r2SCAN gives HfNi9Si2 (space group P4/mmm, no. 123) an E_hull of 23 meV/atom, a crystal binding energy relative to isolated atoms of 5.23 eV/atom, a density of states at the Fermi level of 0.39 per eV per atom, a Sommerfeld constant without mass enhancement of 10.9 mJ/(mol K²), a theoretical density of 9.49 g/cc and a DFT+SOC formation energy of -0.436 eV/atom.